First-principles data

In experiments on Co (fcc, Fm-3m), the work function is 5 eV. With PBE, we obtain for the (110) facet of fcc Co (7.3 Å thick layer) (remark: doubtful) a work function of 4.5 eV.